DFT results

PBEsol+D3(BJ) run on Ba2O3Sr (Immm) finished: minimum optical phonon frequency ω_min at the Γ point (imaginary modes negative) = 79.41 1/cm
rVV10 run on C12H12S4 (P21/c), at 4 GPa finished: minimum optical phonon frequency ω_min at the Γ point (imaginary modes negative) = 28.92 1/cm
DFT-r2SCAN run on Ag3Bi2FrRb2 (R-3m) finished: minimum optical phonon frequency ω_min at the Γ point (imaginary modes negative) = 25.89 1/cm
MACE-MPA-0 (machine-learned potential) run on GeS5Sn4 (R-3m) finished: minimum optical phonon frequency ω_min at the Γ point (imaginary modes negative) = -57.34 1/cm
DFT-r2SCAN run on Ag2CdGeSe3Te (Cm), (010) biaxial strain, ε = +0.8% finished: minimum optical phonon frequency ω_min at the Γ point (imaginary modes negative) = 25.88 1/cm
DFT-PBEsol run on AlCa2Ir2Si (P4mm) finished: minimum optical phonon frequency ω_min at the Γ point (imaginary modes negative) = 133.6 1/cm, ρ_ph(300 K) in the ab plane = 26.39 micro-ohm cm, phonon contribution to the c-axis resistivity at 300 K = 24.87 micro-ohm cm, electron-phonon coupling parameter = 0.228, electronic mean free path at T = 300 K = 8.363 nm
vdW-DF-cx run on solid hydrogen peroxide (HO) finished: minimum optical phonon frequency ω_min at the Γ point (imaginary modes negative) = 110.0 1/cm
SevenNet-l3i5 (machine-learned potential) run on AgLiZnTe2 (P3m1) finished: minimum optical phonon frequency ω_min at the Γ point (imaginary modes negative) = 32.33 1/cm
DFT-r2SCAN run on Cu3TaS3Te (R3m), +1.12% shear strain between [0001] and [1-100] finished: minimum optical phonon frequency ω_min at the Γ point (imaginary modes negative) = 79.27 1/cm
DFT-PBEsol run on Ag3Al4Cu (P4/mmm) finished: minimum optical phonon frequency ω_min at the Γ point (imaginary modes negative) = 56.56 1/cm
MACE-MPA-0 (machine-learned potential) run on Mg2CdZnO4 (R3m) finished: minimum optical phonon frequency ω_min at the Γ point (imaginary modes negative) = 90.55 1/cm
PET-MAD-S 1.6 (machine-learned potential) run on AgCuInSc (F-43m) finished: minimum optical phonon frequency ω_min at the Γ point (imaginary modes negative) = 100.7 1/cm